DFT results

r²SCAN+rVV10 run on Ag3SeTe (R-3m) finished: average Bader charge of Ag = 0.16 e, average Bader charge of Te = 0.00 e, average Bader charge of Se = -0.50 e
r2SCAN run on Sr3Zn4 (Immm) finished: average Bader charge of Sr = 1.27 e, average Bader charge of Zn = -0.95 e
r2SCAN run on Au3Pd6V (P2_1/m) finished: average Bader charge of V = 1.27 e, average Bader charge of Pd = -0.15 e, average Bader charge of Au = -0.12 e
r2SCAN run on AgBi2InS5 (Cmc2_1) finished: average Bader charge of Ag = 0.43 e, average Bader charge of Bi = 1.32 e, average Bader charge of In = 1.42 e, average Bader charge of S = -0.90 e
r2SCAN run on CaPd3 (I4/mmm) finished: average Bader charge of Ca = 1.33 e, average Bader charge of Pd = -0.44 e
r²SCAN+rVV10 run on AsAuRb2 (Cmcm) finished: average Bader charge of Rb = 0.74 e, average Bader charge of Au = -0.55 e, average Bader charge of As = -0.92 e
r²SCAN+rVV10 run on Hg7SnP4Br6 (P213) finished: average Bader charge of Hg = 0.39 e, average Bader charge of Sn = 1.13 e, average Bader charge of P = -0.09 e, average Bader charge of Br = -0.59 e
r²SCAN+rVV10 run on α-bismuth telluride finished: average Bader charge of Bi = 0.78 e, average Bader charge of Te = -0.52 e
r2SCAN run on BaLi2Nb2O7 (C2/m) finished: average Bader charge of Li = 0.91 e, average Bader charge of Ba = 1.58 e, average Bader charge of Nb = 2.85 e, average Bader charge of O = -1.30 e
r2SCAN run on SrNb8O14 (Pbam) finished: average Bader charge of Sr = 1.69 e, average Bader charge of Nb = 2.01 e, average Bader charge of O = -1.27 e
r2SCAN run on AgCu4Sr (F-43m) finished: average Bader charge of Sr = 1.28 e, average Bader charge of Cu = -0.24 e, average Bader charge of Ag = -0.33 e
r²SCAN+rVV10 run on ordered BiTe0.5S2.5 (Cmcm) finished: average Bader charge of Bi = 1.40 e, average Bader charge of Te = 1.25 e, average Bader charge of S = -0.81 e
r2SCAN run on Cr2O8PbTl2 (R-3m) finished: average Bader charge of Tl = 0.87 e, average Bader charge of Pb = 1.59 e, average Bader charge of Cr = 2.16 e, average Bader charge of O = -0.96 e
r²SCAN+rVV10 run on Mo2Se2Te4W (P3m1) finished: average Bader charge of W = 1.22 e, average Bader charge of Mo = 0.65 e, average Bader charge of Te = -0.32 e, average Bader charge of Se = -0.62 e
r2SCAN run on Ag2NpS6Sc2 (C2/m) finished: average Bader charge of Ag = 0.48 e, average Bader charge of Sc = 1.88 e, average Bader charge of Np = 2.00 e, average Bader charge of S = -1.12 e
r2SCAN run on Fe2LaP2 (I4/mmm) finished: average Bader charge of La = 1.53 e, average Bader charge of Fe = 0.44 e, average Bader charge of P = -1.20 e